Within DFT (PBEsol), Pt2CuIn (space group Pmmm) is found to have a bulk modulus B0 of 197 GPa.